We ran DFT (PBEsol) on GaMnPtRh (F-43m) (remark: doubtful: the cell is unstable against strain in DFT) and found that its elastic constant C11 is 151.3 GPa, its elastic constant C12 is 236.8 GPa and its elastic constant C44 is 108.3 GPa. When Cr(C3H6O)2(SCN)2 (P-1) is calculated with r2SCAN+rVV10, the distance to the next valence band of its spin is 1.04 eV.